According to r²SCAN+rVV10, K2PtBi2 [#127] has a volume of the unit cell of 306.5 Å³, a number of formula units Z of 2 and a volume per atom of 30.65 Å³.